Simulation summary

monoclinic palladium protactinium iodide (PdPaI$_6$) (C2/m, no. 12) by DFT-HSE06 -> calculated smallest direct gap 1.34 eV
cubic francium sodium dysprosium bromide (Fr$_2$NaDyBr$_6$) (Fm-3m, no. 225) by DFT-HSE06 (remark: 4f levels left out) -> calculated smallest direct gap 5.56 eV, calculated band-gap energy (incl. SOC) 5.40 eV, calculated minimum direct band gap with spin-orbit coupling 5.40 eV
cubic scandium vanadium fluoride (ScVF$_6$) (Fm-3m, no. 225) by DFT-HSE06 -> calculated smallest direct gap 3.73 eV
rhombohedral LaGaB$_2$O$_6$ (R-3, no. 148) by DFT-HSE06 -> calculated smallest direct gap 7.07 eV, calculated band-gap energy (incl. SOC) 6.75 eV
monoclinic sodium copper nickel fluoride (Na$_2$CuNiF$_6$) (P2$_1$/c, no. 14) by DFT-HSE06 -> calculated smallest direct gap 4.35 eV
triclinic C$_{20}$H$_{16}$FeN$_6$O$_{10}$ (P-1, no. 2) by DFT-HSE06 -> calculated smallest direct gap 2.19 eV
CsCoRhF6 (Imma) by DFT-HSE06 -> calculated smallest direct gap 2.68 eV
orthorhombic sodium gold bismuth arsenide (Na$_4$Au$_2$BiAs) (Amm2, no. 38) by DFT-HSE06 -> calculated smallest direct gap 0.74 eV, calculated band-gap energy (incl. SOC) 0.49 eV, calculated minimum direct band gap with spin-orbit coupling 0.49 eV
rhombohedral Cs$_5$InPb$_8$ intermetallic (R-3m, no. 166) by DFT-HSE06 -> calculated smallest direct gap 0.74 eV, calculated band-gap energy (incl. SOC) 0.75 eV
triclinic CdCON$_2$H$_4$Cl$_2$ (P-1, no. 2) by DFT-HSE06 -> calculated smallest direct gap 5.37 eV, calculated band-gap energy (incl. SOC) 5.26 eV
rutile GeO2 (P42/mnm) by DFT-HSE06 -> calculated smallest direct gap 3.74 eV, calculated band-gap energy (incl. SOC) 3.75 eV; vs measured: optical gap 5.35 eV (rutile, direct-allowed transition), band gap 4.68 eV (rutile)
monoclinic InNi$_2$SeS$_2$ (Cc, no. 9) by DFT-HSE06 -> calculated smallest direct gap 1.48 eV
rhombohedral GaCdSbS (R3m, no. 160) by DFT-HSE06 -> calculated smallest direct gap 0.91 eV, calculated band-gap energy (incl. SOC) 0.68 eV, calculated minimum direct band gap with spin-orbit coupling 0.68 eV
RhF4 (P21/c) by r2SCAN+rVV10 -> calculated smallest direct gap 0.25 eV
monoclinic AgCO$_3$ (C2/c, no. 15) by DFT-HSE06 -> calculated smallest direct gap 1.88 eV
monoclinic NaHSO$_4$·H$_2$O (Cc, no. 9) by DFT-HSE06 -> calculated smallest direct gap 7.46 eV, calculated band-gap energy (incl. SOC) 7.46 eV
orthorhombic scandium indium neptunium oxide (ScIn$_2$NpO$_8$) (Cmmm, no. 65) by DFT-HSE06 -> calculated smallest direct gap 2.31 eV, calculated band-gap energy (incl. SOC) 2.00 eV, calculated minimum direct band gap with spin-orbit coupling 2.01 eV
Ba3InS4Cl (I4/mcm) by DFT-HSE06 -> calculated smallest direct gap 3.99 eV
triclinic Cu$_2$Zn$_3$As$_4$O$_{16}$ (P1, no. 1) by DFT-HSE06 -> calculated smallest direct gap 2.13 eV, calculated band-gap energy (incl. SOC) 2.09 eV
C24H28LiN8PrS4 (I-4) by r2SCAN+rVV10 (remark: 4f levels left out) -> calculated smallest direct gap 2.62 eV
Sc3VO6 (R-3) by GW (G₀W₀@r2SCAN) -> calculated smallest direct gap 2.24 eV, calculated band-gap energy (incl. SOC) 2.24 eV, separation of the spin-resolved valence band edges E$_v$↑ and E$_v$↓ 3.31 eV, separation of the spin-resolved conduction band edges E$_c$↑ and E$_c$↓ 0.94 eV, quasiparticle renormalization factor Z at the VBM 0.69, Z(CBM) 0.70
orthorhombic barium tin sulfide (BaSnS$_3$) (Pnma, no. 62) by DFT-HSE06 -> calculated smallest direct gap 1.95 eV
triclinic GaPSeS$_3$ (P1, no. 1) by DFT-HSE06 -> calculated smallest direct gap 3.49 eV, calculated band-gap energy (incl. SOC) 3.13 eV
monoclinic barium hafnium molybdenum oxide (Ba$_3$Hf$_2$MoO$_9$) (C2/m, no. 12) by DFT-HSE06 -> calculated smallest direct gap 1.28 eV